{"compound": "CuAlSc2", "space_group": "#123", "method": "r²SCAN", "unit cell volume (4 atoms) [Å³]": 73.50}
{"compound": "Co7Pt3", "space_group": "C2/m", "method": "r²SCAN+rVV10", "unit cell volume (Z = 2) [Å³]": 246.0}
{"compound": "Th2GeSe", "space_group": "#141", "method": "r²SCAN+rVV10", "unit cell volume (Z = 4) [Å³]": 433.4}
{"compound": "Co2YGeC", "space_group": "#63", "method": "r²SCAN", "unit cell volume [Å³]": 269.8, "number of atoms in the cell": 20}
{"compound": "LaSnSbO6", "space_group": "P-31c", "method": "PBEsol", "unit cell volume [Å³]": 256.2, "number of formula units Z": 2}
{"compound": "C36H32O4", "space_group": "P-1", "method": "rVV10", "unit cell volume [Å³]": 655.8, "number of formula units Z": 1, "volume per atom [Å³]": 9.108}
{"compound": "Sr2Ag2ZrSe2S3", "space_group": "C2/m", "method": "HSE06", "unit cell volume (20 atoms) [Å³]": 475.4}
{"compound": "AuBa2N", "space_group": "#63", "method": "r²SCAN+rVV10", "unit cell volume [Å³]": 428.3, "number of atoms in the cell": 16}
{"compound": "LiAuS", "space_group": "P63/mmc", "method": "r²SCAN+SOC", "unit cell volume [Å³]": 108.8, "number of formula units Z": 2}
{"compound": "K3Mn2F7", "space_group": "I4/mmm", "method": "r²SCAN+rVV10", "unit cell volume [Å³]": 369.1, "number of formula units Z": 2}
{"compound": "K4Cl3Br", "space_group": "#47", "method": "LDA", "unit cell volume [Å³]": 201.5, "number of formula units Z": 1}
{"compound": "Au3Y2Si2", "space_group": "#12", "method": "r²SCAN", "unit cell volume (14 atoms) [Å³]": 270.2}